{"compound": "Sc2SnSe", "space_group": "Pmmn", "method": "r2SCAN", "E above hull [meV per atom]": 68, "cohesive energy [eV per atom]": 4.68, "electronic density of states at the Fermi level N(E_F) [per eV per atom]": 0.26, "bare Sommerfeld coefficient [mJ/(mol K²)]": 2.48, "mass per unit volume [g/cc]": 5.20, "formation energy with SOC [eV per atom]": -1.224}
{"compound": "Ca2Cu3GaGe4", "space_group": "P-4m2", "method": "r2SCAN", "E above hull [meV per atom]": 21, "cohesive energy [eV per atom]": 3.81, "electronic density of states at the Fermi level N(E_F) [per eV per atom]": 0.22, "bare Sommerfeld coefficient [mJ/(mol K²)]": 5.2, "mass per unit volume [g/cc]": 5.93}
{"compound": "amorphous B50Si36Al8Ca6 oxide", "method": "r2SCAN+rVV10", "remark": "a learned potential made the glass", "vibrational entropy (300 K) [k_B per atom]": 1.68, "zero-point energy (ZPE) [meV per atom]": 114}
{"compound": "Sc2(SeO3)2(SeO4)", "space_group": "P21/c", "method": "r2SCAN", "S_vib at 50 K [J/(mol K)]": 27, "S_vib at 100 K [J/(mol K)]": 88, "S_vib at 200 K [J/(mol K)]": 208, "S_vib at 298 K [J/(mol K)]": 308, "S_vib at 600 K [J/(mol K)]": 525, "S_vib at 1000 K [J/(mol K)]": 705}